Calculated properties

compound; space group; functional; result
In₅GaSb₅As; P3m1; MACE-MPA-0 (machine-learned potential); unit cell volume (12 atoms) 407.8 Å³
ordered Zr₀.₅Ti₀.₅O₂; P2₁; r²SCAN; "unit cell volume (12 atoms) 128.7 Å³; volume per atom 10.72 Å³"
Ti₂CoNi₂Si₄; P3m1; r2SCAN+rVV10; "volume of the unit cell (Z = 1) 122.9 Å³; volume per atom 13.65 Å³"
Ba2AuAs; Fm-3m; HSE; "cell volume 510.2 Å³; number of formula units Z 4"
sodium vanadium trioxide; R3c; r2SCAN+rVV10; "volume of the conventional unit cell (hexagonal axes) 316.5 Å³; number of formula units Z 6; volume per atom 10.55 Å³"
In₅NAs₃Sb; Cm; GGA-PBEsol; unit cell volume (20 atoms) 533.0 Å³
W3Al; Cmmm; r²SCAN; unit-cell volume (8 atoms) 124.6 Å³
BiVO4; Cmmm; GGA-PBE; unit cell volume (12 atoms) 157.6 Å³
Zr₂Fe₅AlB₂; Pbam; r²SCAN; "unit cell volume 241.6 Å³; number of atoms in the cell 20"
rocksalt magnesium selenide; -; r²SCAN; "unit cell volume 163.9 Å³; number of formula units Z 4"
Ba3ZrTi2O9; P4mm; r²SCAN; "unit-cell volume (Z = 1) 202.8 Å³; volume per atom 13.52 Å³"
C40 VSi2; P6422; r2SCANh; "conventional cell volume 111.4 Å³; number of formula units Z 3; volume per atom 12.38 Å³"
Sr5Cl2Br8; P4/n; r2SCAN+rVV10; "unit cell volume 908.4 Å³; number of atoms in the cell 30; volume per atom 30.28 Å³"
CsPbI2Br perovskite; P4/mmm; GGA-PBEsol; "cell volume V (5 atoms) 231.0 Å³; volume per atom 46.20 Å³"
elemental iron; I4/mmm; CHGNet 0.3.0 (machine-learned potential); volume of the conventional unit cell (2 atoms) 21.32 Å³
Ga₄Al₃P₄As₃; R3m; GGA-PBEsol; "unit cell volume (hexagonal axes) 893.9 Å³; number of atoms in the cell 42"
TeSeO6; R-3; r2SCAN+D3(BJ)-ATM; "conventional cell volume (hexagonal axes) 248.5 Å³; number of formula units Z 3"
ordered Mg₀.₇₅Zn₀.₂₅Te; Pm3̄m; LDA; "cell volume (8 atoms) 193.5 Å³; volume per atom 24.19 Å³"
TaTi4C5; R-3m; GFN1-xTB (tight binding); unit cell volume (hexagonal axes, 30 atoms) 280.5 Å³
Cs₃SI; Pnma; r²SCAN; "unit cell volume 1005 Å³; number of atoms in the cell 20"
InCuS₂; P3m1; LDA; volume of the unit cell (4 atoms) 73.32 Å³
Cu₂CdSnO₄; C2/m; r²SCAN; unit-cell volume (16 atoms) 223.9 Å³
CaSc₃S₄; Cmmm; r²SCAN; volume of the conventional unit cell (16 atoms) 299.8 Å³
BaZr₃; Fm3̄m; MACE-MPA-0 (machine-learned potential); "volume of the unit cell 436.6 Å³; number of formula units Z 4; volume per atom 27.29 Å³"
Mg₃Ta₂O₈; R3̄m; PET-OMAD-S+D3(BJ) (machine-learned potential); unit cell volume (hexagonal axes, 39 atoms) 455.9 Å³
AuPF₆; F4̄3m; GGA-PBEsol; volume of the conventional unit cell (32 atoms) 460.6 Å³
Mn5PtPdNi3; Amm2; PET-OMat-S (machine-learned potential); "unit cell volume 269.5 Å³; number of atoms in the cell 20"
CuAu-ordered Ga₂AsP; P4̄m2; GGA-PBE; "unit-cell volume 88.95 Å³; number of formula units Z 1"
BaPdSiGe₂; I4mm; r²SCAN; volume of the unit cell (10 atoms) 210.8 Å³
YZrIn2; Fm-3m; HISS; "unit cell volume 383.2 Å³; number of atoms in the cell 16; volume per atom 23.95 Å³"
Magnéli phase W₁₀O₂₉; -; r²SCAN; "conventional cell volume (Z = 2) 1080 Å³; volume per atom 13.85 Å³"
TbCd; Pm-3m; r²SCAN; "unit cell volume 52.30 Å³; number of formula units Z 1"